Simulation summary

| crystal | symmetry | case | theory | remark | result |
|---|---|---|---|---|---|
| Ag2La3In | P4/mmm | in the unit cell of Mg2La3In | r2SCAN meta-GGA | - | intraband plasma frequency ωp (isotropic average) 3.275 eV; bare in-plane plasma frequency ωp,ab 3.388 eV; c-axis unscreened plasma energy 3.036 eV; product of resistivity and electron mean free path, averaged over directions 20.57 10⁻¹⁶ Ω m²; basal-plane ρλ 19.84 10⁻¹⁶ Ω m²; c-axis resistivity–mean free path product 22.19 10⁻¹⁶ Ω m² |
| CuRh2Zn | I-4m2 | in the unit cell of IrRh2Zn | DFT (PBEsol) | doubtful | intraband plasma frequency ωp (isotropic average) 3.462 eV; bare in-plane plasma frequency ωp,ab 3.638 eV |